First-principles data

We ran DFT-r2SCAN on Nb (niobium) [Fddd, orthorhombic] ((010) biaxial strain, ε = +1.5%) and found that its DOS within ~0.2 eV of EF is 1.083 states/eV per atom, its mean magnitude of the group velocity on the Fermi surface is 5.567 10⁵ m/s and its average of the two in-plane principal stresses (tension taken as positive) is 2.767 GPa.
We ran DFT-r2SCAN on Al2Pt5Ge [Pbam, orthorhombic] and found that its perceptual lightness L* is 79, its CIELAB a* is 1, its CIELAB yellow-blue coordinate b* is 4 and its CIELAB chroma C* is 4.
When Pt_In in glassy O0.6In0.4 is calculated with DFT-HSE06 (remark: this method missed its lab check; a learned potential made the glass), the std. dev. over sites, vertical level vs. VBM, 0 → +1 is 0.21 eV and the std. dev. over sites, vertical level vs. VBM, -1 → 0 is 0.35 eV.
We ran RPA@r²SCAN on Pd3Ca2As [R-3m, rhombohedral] and found that its ΔHf is -0.8 eV atom⁻¹.
When Ti2HfB6 [R-3m, rhombohedral] is calculated with r²SCAN+rVV10, the theoretical band gap is 0.0 eV.
We ran DFT-PBEsol on VRhSb [F-43m] (remark: without LO-TO splitting) and found that its highest-frequency Γ mode without LO–TO splitting is 226 1/cm.
We ran r²SCAN+rVV10 on PaCdTlBr6 [P-31c, trigonal] and found that its energy above hull (E_hull) is 145 meV per atom, its cohesive energy is 3.36 eV atom⁻¹, its theoretical density is 5.33 g/cc and its formation energy with SOC is -1.175 eV atom⁻¹.
We ran HSE06 + spin-orbit coupling on Ni9Ti2Zr [R-3m, rhombohedral] and found that its relaxation-time-normalized electrical conductivity of the undoped crystal parallel to the a axis at room temperature is 100 ×10¹⁸ per Ω m s, its relaxation-time-normalized electrical conductivity of the undoped crystal parallel to the a axis at 600 K is 110 ×10¹⁸ per Ω m s, its relaxation-time-normalized electrical conductivity of the undoped crystal parallel to the a axis at 900 K is 120 ×10¹⁸ per Ω m s, its undoped electrical conductivity over relaxation time along the c axis at room temperature is 160 ×10¹⁸ per Ω m s, its undoped electrical conductivity over relaxation time along the c axis at 600 K is 160 ×10¹⁸ per Ω m s and its undoped electrical conductivity over relaxation time along the c axis at 900 K is 170 ×10¹⁸ per Ω m s.
We ran r²SCAN + spin-orbit coupling on conduction-band electrons in scheelite calcium tungstate and found that its maximum power factor per unit relaxation time (PF/τ) at room temperature is 8.6 ×10¹⁰ W/(m K² s), its maximum power factor per unit relaxation time (PF/τ) at 600 K is 16 ×10¹⁰ W/(m K² s) and its maximum power factor per unit relaxation time (PF/τ) at 900 K is 18 ×10¹⁰ W/(m K² s).
We ran DFT-r2SCAN on CdNi [P4/mmm, tetragonal] and found that its ΔHf is 0.1 eV atom⁻¹.
When Ni2IrNb2Ta [I4/mmm, tetragonal] is calculated with SevenNet-l3i5 (machine-learned potential) (remark: doubtful: it relaxed to a cell whose proportions differ from the given one's by over 8%), the ΔHf is -0.3 eV atom⁻¹.
We ran DFT-r2SCAN on ZnNa2B2O5 [C2/c, monoclinic] and found that its energy above hull (E_hull) is 16 meV per atom, its cohesive energy is 5.28 eV atom⁻¹ and its theoretical density is 2.91 g/cc.